N2OTi2 [Cmc21, No. 36] by DFT (PBEsol) → volume of the unit cell 324.8 Å³, number of atoms in the cell 20
O18Ru3Te3Y [R32, No. 155] by DFT (r2SCAN) → volume of the unit cell (hexagonal axes) 1016 Å³, number of atoms in the cell 75, volume per atom 13.55 Å³